monoclinic TaAg3Br2Cl6 (C2/m, #12) by r2SCAN+rVV10 → V_zz at the Ta nucleus -5.09 ×10²¹ V/m², tantalum electric field gradient (EFG) asymmetry parameter 0.51, magnitude of the Ta quadrupole coupling constant 390 MHz, highest zero-field quadrupole resonance frequency of the Ta nuclei 81.4 MHz, V_zz at the Br nucleus -19.8 ×10²¹ V/m², bromine electric field gradient (EFG) asymmetry parameter 0.83
BaAu2O2 (I41/amd) by r2SCAN shifted to the HSE06 gap + SOC → theoretical onset–gap separation (E_onset − E_gap) 0.17 eV, direct absorption edge (α = 10 μm⁻¹) 3.07 eV, direct absorption coefficient at 589 nm 0.00 per μm, limiting efficiency of a 0.5-micrometre-thick solar cell based on the direct absorption spectrum 14.6 %
rhombohedral K4Na3AgCl8 (potassium sodium silver chloride) (R-3m, #166) by r2SCAN+rVV10 → formation energy per atom -2.01 eV per atom
monoclinic Sr2Zr3O8 (strontium zirconium oxide) (C2/m, #12) by HSE06+BSE → binding energy of the first direct exciton 0.915 eV, lowest optically allowed excitonic transition energy 4.879 eV, n(589 nm) with excitonic effects 2.026
tetragonal SrZrPd6 intermetallic (P4/mmm, #123) by r2SCAN meta-GGA → ω_p 3.64 eV, rms band velocity at the Fermi level 5.66 ×10⁵ m/s, bulk resistivity × electron mean free path 22.5 ×10⁻¹⁶ Ω m², minimum plasma energy ħω_p 3.48 eV, largest principal plasma frequency 3.94 eV, ρλ product along the best axis 22.2 ×10⁻¹⁶ Ω m²
orthorhombic TiAgB (titanium silver boride) (Cmcm, #63) by HSE06 hybrid DFT → lowest optical phonon frequency at Γ (imaginary shown as negative) 143.9 cm^-1
tetragonal Ba4Hg3Tl intermetallic (I4/mmm, #139) by r2SCAN meta-GGA → V_zz at the Ba nucleus -1.73 ×10²¹ V/m², barium electric field gradient (EFG) asymmetry parameter 0.69, magnitude of the Ba quadrupole coupling constant 9.90 MHz, highest zero-field quadrupole resonance frequency of the Ba nuclei 5.33 MHz
orthorhombic LaPd5P2 (lanthanum palladium phosphide) (Immm, #71) by r2SCAN meta-GGA → atomic volume 16.9 A^3/atom
rhombohedral Rb2InGaF6 (rubidium indium gallium fluoride) (R-3, #148) by r2SCAN meta-GGA → mean Bader atomic volume of rubidium 26.2 Å^3, mean Bader atomic volume of indium 25.3 Å^3, mean Bader atomic volume of gallium 6.5 Å^3, mean Bader atomic volume of fluorine 15.6 Å^3
triclinic IrSi3P2 (P1, #1) by r2SCAN meta-GGA → electron band mass 0.33 mₑ
tetragonal BaCrF4 (barium chromium fluoride) (I4/mcm, #140) by r2SCAN + SOC → Cr orbital magnetic moment (spin quantization axis along a) -0.022 Bohr magnetons
rhombohedral AgFeO3 (silver iron oxide) (R-3, #148) by r2SCAN meta-GGA → mean atomic spin moment of iron including its induced spin density 2.99 Bohr magnetons